Li4Sn3O8 in R-3m by hybrid DFT (HSE06) → computed band gap 4.43 eV